DFT results

hexagonal KZnP (potassium zinc phosphide) [No. 194] by PET-OMat-S+D3(BJ) (machine-learned potential) → volume of the unit cell 142.5 Å³, number of atoms in the cell 6, volume per atom 23.76 Å³
SiC [C2] by DFT (PBEsol) → unit cell volume 255.6 Å³, number of atoms in the cell 24